Task: estimate the r2SCAN+rVV10 result for Gd₂GeI₂ (space group P-3m1, No. 164).
Answer: energy above the convex hull 0.0 meV per atom, E_coh per atom 4.50 eV atom⁻¹, density 6.38 g cm⁻³ and formation energy with SOC -1.384 eV atom⁻¹

Task: estimate the DFT-r2SCAN result for CaAl2Si6O16·5H2O (space group P21).
Answer: energy above the convex hull 6 meV per atom, E_coh per atom 5.36 eV atom⁻¹ and density 2.22 g cm⁻³
In experiments on CaAl2Si6O16·5H2O (P21), the density is 2.23 g/cm³ (goosecreekite, single crystal).

Q: What does DFT-r2SCAN give for dolomite-type SrMgC₂O₆?
A: The energy above the convex hull is 10 meV per atom, the E_coh per atom is 5.91 eV atom⁻¹ and the density is 3.36 g cm⁻³.

Task: estimate the DFT-r2SCAN result for PmScB₂O₆ (space group R-3, No. 148) (remark: 4f levels left out).
Answer: energy above the convex hull 16 meV per atom and density 4.48 g cm⁻³

Q: What does r2SCAN+U give for Fe₃B₇O₁₃F (space group R3c, No. 161)?
A: The energy above the convex hull is 0.0 meV per atom and the density is 3.48 g cm⁻³.

Task: estimate the DFT-r2SCAN result for Pt₃TeO₈ (space group P6₃mc, No. 186).
Answer: energy above the convex hull 129 meV per atom, E_coh per atom 4.11 eV atom⁻¹, density 9.12 g cm⁻³ and formation energy with SOC -0.621 eV atom⁻¹

Q: What does r2SCAN+U give for IrMnAgCl₆ (space group P-31c, No. 163)?
A: The energy above the convex hull is 15 meV per atom, the density is 4.63 g cm⁻³ and the formation energy with SOC is -0.990 eV atom⁻¹.

Q: What does r2SCAN+U give for Pu₂ScBa₃O₉ (space group P3m1, No. 156)?
A: The energy above the convex hull is 19 meV per atom and the density is 7.59 g cm⁻³.

Task: estimate the r2SCAN+rVV10 result for NpLiSbS₄ (space group Imma, No. 74).
Answer: energy above the convex hull 44 meV per atom, E_coh per atom 4.29 eV atom⁻¹, density 4.72 g cm⁻³ and formation energy with SOC -1.194 eV atom⁻¹

Q: What does DFT-r2SCAN give for HoAgZrS4 (space group Imma) (remark: 4f levels left out)?
A: The energy above the convex hull is 0.0 meV per atom and the density is 4.97 g cm⁻³.

Task: estimate the DFT-r2SCAN result for TiRaSi₃O₉ (space group P-6c2, No. 188).
Answer: energy above the convex hull 0.0 meV per atom, E_coh per atom 6.45 eV atom⁻¹, density 4.35 g cm⁻³ and formation energy with SOC -3.187 eV atom⁻¹

Q: What does r2SCAN+rVV10 give for C₁₆H₁₄CdN₆S₄ (space group P-1, No. 2)?
A: The energy above the convex hull is 215 meV per atom, the E_coh per atom is 4.85 eV atom⁻¹ and the density is 1.75 g cm⁻³.

Q: What does r2SCAN+rVV10 give for C₂₈H₂₂CuF₁₂N₈OP₂ (space group C2, No. 5)?
A: The energy above the convex hull is 230 meV per atom, the E_coh per atom is 5.03 eV atom⁻¹ and the density is 1.89 g cm⁻³.

Q: What does r2SCAN+rVV10 give for In₅KTe₈ (space group C2/m, No. 12)?
A: The energy above the convex hull is 35 meV per atom, the E_coh per atom is 2.96 eV atom⁻¹, the density is 5.68 g cm⁻³ and the formation energy with SOC is -0.513 eV atom⁻¹.

Q: What does DFT-r2SCAN give for Bi₆MgO₁₅P₂ (space group C2, No. 5)?
A: The energy above the convex hull is 0.0 meV per atom, the E_coh per atom is 4.56 eV atom⁻¹, the density is 7.58 g cm⁻³ and the formation energy with SOC is -1.744 eV atom⁻¹.

Q: What does r2SCAN+rVV10 give for HgAg₂SiSe₄ (space group I-42m, No. 121)?
A: The energy above the convex hull is 29 meV per atom, the E_coh per atom is 3.13 eV atom⁻¹, the density is 6.21 g cm⁻³ and the formation energy with SOC is -0.288 eV atom⁻¹.